Task: estimate the r²SCAN result for Ta₃Al₃C (Fd3̄m).
Answer: root-mean-square displacement of Ta along one axis at 298 K 0.056 angstrom, root-mean-square displacement of Al along one axis at 298 K 0.068 angstrom and root-mean-square displacement of C along one axis at 298 K 0.061 angstrom

Q: What does r2SCAN+rVV10 give for InPO₄(011) (Cmcm) with a Ti(0001) (P6₃/mmc) overlayer?
A: The minimum atom–atom distance between film and substrate is 2.03 angstrom and the potential step due to the interface dipole is -0.39 eV.

Task: estimate the AM05 result for a neutral Ta vacancy (next to 8 Ru, 4 Ta and 2 Ti) in TiTaRu2 (Cmmm) (24-atom cell, from the pure elements) (remark: doubtful: it includes the strain energy of another functional's geometry).
Answer: E_f 1.78 eV

Task: estimate the GGA-PBEsol result for Sc₃Se₂O₂ (C2/m).
Answer: min. optical phonon freq. at Γ (imag. as negative) 92.09 1/cm

Task: estimate the r²SCAN result for a (010)-oriented surface of GeAs₂O₇ (P1̄) (terminated by a half-occupied layer of Ge over O).
Answer: γ_surf 1.02 J/m^2

Task: estimate the r²SCAN result for La2ZnRhO6 (R-3).
Answer: unsigned quadrupole coupling constant (QCC) of O 5.61 MHz and max. NQR freq. (O) 1.67 MHz

Q: What does PET-MAD-S 1.6 (machine-learned potential) give for the neutral Nb self-interstitial in Rb₂NbCl₆ (Fm3̄m) (36-atom supercell, referenced to the pure elements)?
A: The E_f is 2.70 eV.

Task: estimate the r²SCAN result for LiNdP₄N₈ (Pnma) (calculated at 300 K).
Answer: frequency below which phonons contribute 50% of κL in 100 nm grains 90 1/cm and frequency below which phonons contribute 90% of κL in 100 nm grains 362 1/cm

Task: estimate the r2SCAN+U+rVV10 result for Y2Ni2O7 (Fd-3m).
Answer: V/N 10.7 Å³ per atom

Q: What does r2SCAN+rVV10 give for In₄Sn₃O₁₂(001) (P1̄) with a HfSi₂(021) (Cmcm) overlayer (remark: this method failed a lab check: work of separation)?
A: The separation work is 2.12 J/m^2.

Task: estimate the r²SCAN result for Cu2MnSn (Fm-3m) (spins up-up-down-down).
Answer: total magnetic moment per atom 0.00 μ_B/atom
In the lab, Cu2MnSn (Heusler, Fm-3m) shows a saturation moment per atom of 1.03 μB (0 K).

Task: estimate the r²SCAN result for HfZrNi4In2 (P-6m2).
Answer: unscreened Drude plasma frequency ħω_p 4.37 eV, smallest principal value of unscreened ħω_p 3.95 eV, lowest-energy plasmon 13.72 eV, absorptance averaged over the solar spectrum in the opaque limit 48 %, T_lum (film thickness 10 nm) 30 % and width of the energy range where the principal components of Re ε differ in sign 0.00 eV

Task: estimate the r2SCAN+rVV10 result for non-crystalline 58.3SiO₂-37.5MgO-4.2Al₂O₃ (mol%) (remark: a learned potential made the glass).
Answer: harmonic vibrational heat capacity per unit mass at 500 K 1.01 J/g·K and harmonic vibrational heat capacity per unit mass at 600 K 1.07 J/g·K

Task: estimate the r2SCAN+rVV10 result for ordered W₀.₇₅Mo₀.₂₅SeS (P3m1) (calculated at 300 K).
Answer: median mean free path Λ of thermal energy carriers 250 nm, median group velocity of heat-carrying phonons 2.8 km s⁻¹ and median heat-carrier lifetime 58 ps

Q: What does r2SCAN + SOC give for tetragonal PdO (remark: The undoped crystal's own electrons and holes change the coefficient by 10 μV/K or more up to 10²¹ per cm³ at 300 K, up to 10²¹ at 600 K and up to 10²¹ at 900 K, and the second set's often at heavier doping and lower temperature too. Those values hang on the overlap, and on giving electrons and holes the same relaxation time. r2SCAN can close a real gap)?
A: The electrical conductivity per relaxation time σ/τ of the undoped material at 300 K is 34 ×10¹⁸ per Ω m s, the electrical conductivity per relaxation time σ/τ of the undoped material at 600 K is 43 ×10¹⁸ per Ω m s and the electrical conductivity per relaxation time σ/τ of the undoped material at 900 K is 53 ×10¹⁸ per Ω m s.

Task: estimate the r²SCAN result for ScRh6Ge4 (P-6m2).
Answer: B0 201 GPa

Q: What does r²SCAN give for β-AgVO3 (C2/m)?
A: The shortest V–O distance is 1.62 angstrom and the shortest Ag–O distance is 2.21 angstrom.

Q: What does r²SCAN give for the 193Ir Mössbauer parameters of La₂Ir₃ZnAl₄ (P4̄m2)?
A: The site-averaged isomer shift δIS (rel. to Ir metal) is 1.40 mm/s.

Q: What does r²SCAN give for CaAu₁₀Sn (Pmmm)?
A: The density of states at the Fermi energy is 0.38 per eV per atom.

Q: What does r²SCAN give for γ0-Li₂MgSiO₄?
A: The G-modulus is 49.8 GPa, the Young modulus is 127 GPa, the Poisson ratio is 0.27, the density is 2.59 g/cm3, the modulus of hydrostatic compression is 90.9 GPa and the elastic anisotropy index Aᵁ is 0.23.

Q: What does HSE give for CTe2 (P-3m1)?
A: The calculated E_gap is 0.00 eV.

Q: What does r2SCAN+rVV10 give for NaAg₅Cl₁₂ (P1̄)?
A: The zz component of the Na electric-field-gradient tensor in its principal axis system is 1.19 ×10²¹ V/m², the electric field gradient asymmetry η at the sodium nucleus is 0.38, the unsigned quadrupole coupling constant (QCC) of Na is 3.00 MHz and the max. NQR freq. (Na) is 1.54 MHz.

Task: estimate the r2SCAN+D3(BJ) result for trigonal Se (P3121) (-0.75% uniaxial strain along [1-100]) (remark: doubtful: it relaxed to a cell whose proportions differ from the given one's by over 8%).
Answer: min. optical phonon freq. at Γ (imag. as negative) 107.1 1/cm

Task: estimate the HSE06 + SOC result for electrons in the conduction band of KBS₂ (R3̄c).
Answer: Seebeck coefficient at 600 K and a carrier concentration of 1e+18 cm⁻³ -758 uV/K, Seebeck coefficient at 600 K and a carrier concentration of 1e+19 cm⁻³ -559 uV/K, Seebeck coefficient at 600 K and a carrier concentration of 1e+20 cm⁻³ -360 uV/K and Seebeck coefficient at 600 K and a carrier concentration of 1e+21 cm⁻³ -156 uV/K

Q: What does r2SCAN+rVV10 give for ordered PbSe₀.₂S₀.₈ (C2/m)?
A: The energy separation between the two highest valence bands is 0.63 eV.

Q: What does SevenNet-l3i5 (machine-learned potential) give for Ti₆AgSe₈ (R3̄) (remark: without LO-TO splitting)?
A: The highest phonon wavenumber at q = 0 (without LO–TO splitting) is 267 1/cm.

Task: estimate the r²SCAN result for PdAgO2 (P2/m).
Answer: calculated maximum gap around the Fermi energy 0.250 eV and calculated E_LUMO − E_HOMO 0.250 eV

Q: What does r2SCAN+rVV10 give for Ca₆Sn₂NS (Fm3̄m)?
A: The ε2^inter(3 eV) is 10 and the ε2^inter(5 eV) is 4.1.

Task: estimate the r²SCAN result for YAu₂Zn₉ (I4₁/amd).
Answer: number of 4d electrons per yttrium atom in filled states 2.8, mean energy of the filled yttrium 4d states measured from the Fermi level -2.14 eV, number of 5d electrons per gold atom in filled states 9.8, mean energy of the filled gold 5d states measured from the Fermi level -5.40 eV, number of 3d electrons per zinc atom in filled states 10 and mean energy of the filled zinc 3d states measured from the Fermi level -7.67 eV

Q: What does r2SCAN+U+rVV10 give for Fe₂OsBr₈ (C2/m)?
A: The effective DOS Nv (T = 300 K) is 3.7e+20 cm^-3, the VB1–VB2 splitting in the spin channel of the VBM is 0.43 eV and the ΔE to VB top of opposite spin is 0.36 eV.

Q: What does r2SCAN + SOC give for electrons in the conduction band of BaCd₂Ge₂ (I4/mmm) (remark: The undoped crystal's own electrons and holes change the coefficient by 10 μV/K or more up to 10²¹ per cm³ at 300 K, up to 10²¹ at 600 K and up to 10²¹ at 900 K, and the second set's often at heavier doping and lower temperature too. Those values, of which some even have their sign reversed, hang on the overlap, and on giving electrons and holes the same relaxation time. r2SCAN can close a real gap)?
A: The maximum power factor per unit relaxation time (PF/τ) at 300 K is 5.7 ×10¹⁰ W/(m K² s), the maximum power factor per unit relaxation time (PF/τ) at 600 K is 15 ×10¹⁰ W/(m K² s) and the maximum power factor per unit relaxation time (PF/τ) at 900 K is 21 ×10¹⁰ W/(m K² s).

Q: What does r²SCAN give for MgTiCo₂B₈ (Amm2)?
A: The B0 is 235 GPa.